DFT results

Q: What does r²SCAN+rVV10 give for a film of I4/mmm diplatinum silicide (112) on P-4m2 InGaP2(112) [zincblende (110)]?
A: The closest atomic contact across the interface is 2.34 angstrom and the interface dipole Δ is 0.73 eV.

Q: What does r²SCAN+rVV10 with HSE06 band edges give for antisite Cs on the Er sublattice (Cs_Er) in CsErZnSe3 (Cmcm) (remark: further charges may be stable)?
A: The ZPL energy for electron capture by the -1 charge state is 1.81 eV, the lattice relaxation energy for electron capture by the -1 charge state is 0.63 eV, the average phonon energy for electron capture in charge state -1 is 16 meV, the lower-bound Huang-Rhys factor for capture of an electron by the defect with charge -1 is 38.5, the classical electron capture barrier ΔE_b (initial charge -1) is 0.54 eV and the luminescence band maximum for radiative capture of an electron by the defect with charge -1 is 1.17 eV.

Task: estimate the r²SCAN shifted to the HSE06 gap result for YGaNpO6 (P-31c).
Answer: energy at which direct absorption first reaches 1 per micrometre 3.83 eV, computed optical absorption onset relative to E_g 0.05 eV, energy at which direct absorption first reaches 10 per micrometre 4.67 eV, direct absorption coefficient at 589 nm 0.00 per μm and η_max of an ideal 0.5 μm thick solar cell (direct transitions only) 0.2 %

Q: What does r²SCAN+rVV10 give for La2MgCoBi (P4/mmm)?
A: The elastic constant C11 is 99.6 GPa, the elastic constant C12 is 38.9 GPa, the elastic constant C13 is 28.9 GPa, the elastic constant C33 is 124 GPa, the elastic constant C44 is 36.5 GPa and the elastic constant C66 is 30.3 GPa.

Q: What does r²SCAN give for CoRh2Pt9 (P4/mmm)?
A: The elastic constant C11 is 349 GPa, the elastic constant C12 is 215 GPa, the elastic constant C13 is 210 GPa, the elastic constant C33 is 341 GPa, the elastic constant C44 is 103 GPa and the elastic constant C66 is 106 GPa.

Q: What does r²SCAN give for Cs2CaTe2 (Ibam)?
A: The computed E_gap is 2.7 eV.

Q: What does HSE06 give for Sc on Ba's site in Ba3Sc4O9 (R-3m) (site 6c at 0 0 0.42)?
A: The ε(+/0) − E_v is 4.08 eV, the E_c − ε(+/0) is 0.87 eV, the ε(0/-) − E_v is 4.68 eV and the E_c − ε(0/-) is 0.28 eV.

Task: estimate the EAM (force field) result for WTi2Al (P42/mmc).
Answer: wavenumber of the lowest-lying optical phonon at the Brillouin zone centre (negative if imaginary) 86.78 1/cm

Q: What does r²SCAN+rVV10 with HSE06 band edges give for antisite Te on the Al sublattice (Te_Al) in GaAlTe3 (Cc) (remark: further charges may be stable)?
A: The emission FWHM at 300 K for electron capture in charge state 0 is 0.28 eV.

Q: What does r²SCAN shifted to the HSE06 gap give for Eu6PoO12 (R-3)?
A: The long-wavelength index of refraction is 2.20, the optical dielectric constant is 4.86, the optical constant n at 589 nm is 2.46, the static electronic birefringence is 0.058, the 589 nm birefringence is 0.015 and the energy at which direct absorption first reaches 1 per micrometre is 2.39 eV.

Task: estimate the r²SCAN+rVV10 result for ErSCl (Pmmn) (at 300 K).
Answer: ω at 50% κ_ph accumulation 47 1/cm and ω at 90% κ_ph accumulation 123 1/cm

Task: estimate the LDA result for Ag2CuSbTe4 (I-42m).
Answer: heat of formation 0.0 eV/atom

Q: What does r²SCAN give for ScRh2Cu (P4/mmm)?
A: The shear modulus G is 64.3 GPa, the Young modulus is 172 GPa, the Poisson's ratio is 0.34, the crystallographic density D_x is 9.08 g/cm^3, the B is 175 GPa and the universal elastic anisotropy (A_U) is 1.3.

Task: estimate the r²SCAN result for Zn2NBr (Pna21).
Answer: occupation n_3d per Zn atom 9.9, centroid of the occupied Zn 3d PDOS (E_VBM = 0) -5.44 eV, occupation n_2p per N atom 4.9, centroid of the occupied N 2p PDOS (E_VBM = 0) -2.34 eV, occupation n_4p per Br atom 5.7 and centroid of the occupied Br 4p PDOS (E_VBM = 0) -1.94 eV

Task: estimate the PET-MAD-S 1.6+D3(BJ) (machine-learned potential) result for a neutral Sn-on-Zr antisite in Hf2Zr2SnS10 (P-1) (30-atom cell, from the pure elements).
Answer: defect formation enthalpy ΔH_f 4.0 eV

Task: estimate the HSE06 result for YAsTe (P4/nmm) (at 3 GPa).
Answer: computed E_gap 0.0 eV

Task: estimate the r²SCAN+rVV10 with HSE06 band edges result for Ga-site Mg (Mg_Ga) in In2GaF5 (C2/c) (remark: further charges may be stable).
Answer: ZPL energy for electron capture by the 0 charge state 1.88 eV, lattice relaxation energy for electron capture by the 0 charge state 1.15 eV, average phonon energy for electron capture in charge state 0 33 meV, lower-bound Huang-Rhys factor for capture of an electron by the defect with charge 0 34.5, classical electron capture barrier ΔE_b (initial charge 0) 0.12 eV and luminescence band maximum for radiative capture of an electron by the defect with charge 0 0.74 eV

Task: estimate the r²SCAN result for ZrTi5N5 (Cm).
Answer: magnetic moment 0.0 Bohr magnetons per atom

Task: estimate the r²SCAN result for the (001) surface plane of V6CrMn (Amm2) (terminated by V2Cr over V).
Answer: work function 4.6 eV

Q: What does r²SCAN give for the (0001) surface of MnCo3Al2 (P-3m1) (ending in Al over Co)?
A: The work function is 4.4 eV.

Q: What does r²SCAN give for MnCo4Ga3 (Pmmm)?
A: The unscreened Drude plasma energy is 3.38 eV, the minimum Drude plasma frequency over polarization directions is 2.33 eV, the lowest volume plasmon energy E_p is 17.97 eV, the absorptance averaged over the solar spectrum in the opaque limit is 48 %, the VLT (10 nm film) is 26 % and the hyperbolic bandwidth is 0.00 eV.

Q: What does r²SCAN give for SrCu2Ga5 (Immm)?
A: The size of the Cu NMR quadrupolar coupling C_Q is 5.50 MHz and the highest nuclear quadrupole resonance frequency of copper is 2.79 MHz.

Q: What does r²SCAN give for NaYSiS4 (P21)?
A: The electron effective mass m_n* (density of states) is 2.2 mₑ, the effective density of states in the conduction band at 300 K is 8e+19 per cm³, the energy difference between the first and second conduction bands is 0.33 eV, the hole effective mass is 1.9 mₑ, the density-of-states mass m_d* for holes is 3.4 mₑ and the effective density of states in the valence band at 300 K is 1.6e+20 per cm³.

Task: estimate the r²SCAN result for Pd5SnTe2 (I4/mmm).
Answer: heat of formation -0.3 eV/atom

Task: estimate the r²SCAN result for Ta4V13W2CrB16 (I4/m).
Answer: magnetic moment 0.0 Bohr magnetons per atom

Q: What does r²SCAN give for La2Ir4GaSb3 (P-4m2)?
A: The zz component of the La electric-field-gradient tensor in its principal axis system is 5.00 ×10²¹ V/m², the asymmetry parameter of the electric field gradient at La is 0.58, the size of the La NMR quadrupolar coupling C_Q is 24.9 MHz, the highest nuclear quadrupole resonance frequency of lanthanum is 5.15 MHz, the zz component of the Ga electric-field-gradient tensor in its principal axis system is -4.51 ×10²¹ V/m² and the asymmetry parameter of the electric field gradient at Ga is 0.00.

Task: estimate the r²SCAN+rVV10 result for non-crystalline ZnO-SiO2-WO3-In2O3 (30.9 mol% SiO2, 20.6 mol% WO3 and 3.1 mol% In2O3, balance ZnO) (remark: a learned potential made the glass).
Answer: phonon heat capacity C_v(100 K) in the harmonic approximation 0.202 kJ/(kg K), phonon heat capacity C_v(150 K) in the harmonic approximation 0.288 kJ/(kg K), phonon heat capacity C_v(200 K) in the harmonic approximation 0.354 kJ/(kg K), phonon heat capacity C_v(250 K) in the harmonic approximation 0.405 kJ/(kg K), phonon heat capacity C_v(300 K) in the harmonic approximation 0.445 kJ/(kg K) and phonon heat capacity C_v(400 K) in the harmonic approximation 0.502 kJ/(kg K)

Q: What does r²SCAN give for SrSiAs2 (I-42d)?
A: The heat of formation is -0.8 eV/atom.

Q: What does r²SCAN+rVV10 give for Cs2Y2Bi2S (I4/mmm)?
A: The C_abs/V of a small sphere in water (400–700 nm) is 12 μm²/μm³ and the C_abs/V of a small sphere in water (700–1350 nm) is 3.1 μm²/μm³.

Task: estimate the HSE06 result for KBaAs (P63/mmc).
Answer: heat of formation -0.9 eV/atom

Task: estimate the r²SCAN result for full-Heusler Rh2MnSn.
Answer: magnetic moment on the rhodium atom 0.52 μB and magnetic moment on the manganese atom 4.01 μB

Q: What does r²SCAN+SOC give for SrZrPt2 (P4/mmm)?
A: The N(E) within ~0.2 eV of E_F is 0.534 states/eV per atom and the Fermi velocity averaged over the Fermi surface is 4.902 10⁵ m/s.